1. ordered Mg0.6Hg0.4Se (space group I-4m2), holes: HSE06 with spin–orbit coupling highest power factor over relaxation time (300 K) 7.3 ×10¹⁰ W/(m K² s), highest power factor over relaxation time (600 K) 19 ×10¹⁰ W/(m K² s), highest power factor over relaxation time (900 K) 30 ×10¹⁰ W/(m K² s)
2. C8HCsN4O2 (space group P-1): HSE06 theoretical least direct gap 2.46 eV, theoretical band gap with spin-orbit coupling 2.42 eV
3. amorphous Si65La35 oxynitride with 55% N: r2SCAN+rVV10 (remark: a learned potential made the glass; this method failed its lab check; its conductivities tend to be low) Allen-Feldman thermal conductivity (100 K) 0.339 W/(m K), Allen-Feldman thermal conductivity (150 K) 0.478 W/(m K), Allen-Feldman thermal conductivity (200 K) 0.581 W/(m K), Allen-Feldman thermal conductivity (250 K) 0.658 W/(m K), Allen-Feldman thermal conductivity (400 K) 0.792 W/(m K), Allen-Feldman thermal conductivity (500 K) 0.839 W/(m K)
4. W5TaNi2 (space group P-4m2): LDA (remark: doubtful: it includes the strain energy of another functional's geometry) formation energy 0.11 eV per atom